Computed values

r²SCAN predicts that ZrAgIn2 in P4/mmm has a conventional cell volume (4 atoms) of 83.06 Å³.
r²SCAN+rVV10 gives CaPtSn in Pnma a unit cell volume of 265.0 Å³ and a number of formula units Z of 4.
PET-OMAD-S (machine-learned potential) gives Ta5NbW in Cm a unit cell volume (14 atoms) of 242.9 Å³.
r²SCAN+SOC gives VW2 in I4/mmm a unit cell volume of 89.53 Å³ and a number of atoms in the cell of 6.
r²SCAN+U gives CuNi2SbO6 in R3 a volume of the conventional unit cell (hexagonal axes, 30 atoms) of 308.4 Å³ and a volume per atom of 10.28 Å³.
optB88-vdW predicts that 1T-tin diselenide in P-3m1 has a unit cell volume of 82.03 Å³ and a number of formula units Z of 1.
GGA-PBEsol gives NbRuMo2 in F-43m a volume of the conventional unit cell of 245.6 Å³ and a number of formula units Z of 4.
BEEF-vdW predicts that AgCu8 in I4/mmm has a volume of the unit cell of 234.7 Å³ and a number of formula units Z of 2.
RPBE+SOC gives body-centered tetragonal carbon a conventional cell volume (8 atoms) of 48.86 Å³.
GGA-PBEsol predicts that Al2SiS in I-42d has a unit cell volume (16 atoms) of 344.1 Å³.
rev-vdW-DF2 gives InAlS2 in C2/m a volume of the unit cell of 403.5 Å³ and a number of atoms in the cell of 16.
LDA predicts that Cd3BiNAs2 in P-6m2 has a cell volume of 176.7 Å³, a number of atoms in the cell of 7 and a volume per atom of 25.24 Å³.